Computed values

## WMnNiAl (space group #216)
vdW-DF-C09 results
cell volume (Z = 4): 201.8 Å³

## HfSn3O8 (space group P422)
rVV10 results
cell volume (12 atoms): 139.4 Å³

## Ca2AuSb (space group Fm-3m)
PBEsol+D3 results
cell volume: 399.1 Å³
number of formula units Z: 4
volume per atom: 24.94 Å³

## SrInAlTe4 (space group #125)
r²SCAN results
cell volume: 501.2 Å³
number of formula units Z: 2

## TaCr3Si4 (space group #146)
r²SCAN results
cell volume (hexagonal axes, 24 atoms): 310.4 Å³
volume per atom: 12.93 Å³

## Sc2AlIn3Se6 (space group #8)
BEEF-vdW results
remark: doubtful: the cells may differ in a second way, such as a distortion that only some of them made, so their differences needn't come from the stated change
cell volume: 632.5 Å³
number of atoms in the cell: 24

## Nb5P6 (space group P63/mcm)
PET-OMat-S (machine-learned potential) results
cell volume (22 atoms): 378.8 Å³

## Rb2InNpO6 (space group #225)
r²SCAN results
cell volume (40 atoms): 600.4 Å³

## ZnBr2 (space group #164)
BEEF-vdW results
cell volume (Z = 1): 84.09 Å³
volume per atom: 28.03 Å³

## Ru2SiO6 (space group #148)
r²SCAN results
cell volume (hexagonal axes): 309.4 Å³
number of formula units Z: 3

## simple cubic Bi
GGA-PBE results
cell volume: 35.17 Å³
number of atoms in the cell: 1

## WC-type VN
DFT-LDA results
cell volume (Z = 1): 16.32 Å³

## Rh2Cu7 (space group Fmmm)
SevenNet-l3i5 (machine-learned potential) results
cell volume: 452.4 Å³
number of atoms in the cell: 36

## ZrFe2Si2 (space group #139)
GGA-PBE results
cell volume (Z = 2): 138.0 Å³

## ZnHgPb2O6 (space group R3)
AM05 results
cell volume (hexagonal axes): 400.8 Å³
number of atoms in the cell: 30

## Sc2NiPd (space group #123)
r²SCAN results
cell volume: 268.7 Å³
number of formula units Z: 4

## Al4SbAs2P (space group #111)
GFN1-xTB (tight binding) results
cell volume: 178.9 Å³
number of formula units Z: 1

## FeB-type TiSi (space group #62)
MACE-MPA-0 (machine-learned potential) results
cell volume (Z = 4): 117.8 Å³

## LaY3Sc4O12 (space group #6)
GGA-PBEsol results
cell volume: 247.2 Å³
number of formula units Z: 1

## Ni6MgAlC2 (space group #123)
GGA-PBE results
cell volume (10 atoms): 109.4 Å³

## Au3CoNi2O6 (space group C2/m)
SevenNet-l3i5 (machine-learned potential) results
remark: not the ground state
cell volume: 287.9 Å³
number of atoms in the cell: 24
volume per atom: 11.99 Å³

## YZn3InO6 (space group #160)
GGA-PBEsol results
cell volume (hexagonal axes, 33 atoms): 435.2 Å³

## Ag2GaAlTe4 (space group #82)
r2SCAN+rVV10 results
cell volume: 484.2 Å³
number of formula units Z: 2
volume per atom: 30.26 Å³

## Ba3GaPO7 (space group #186)
GGA-PBE results
cell volume (Z = 2): 447.1 Å³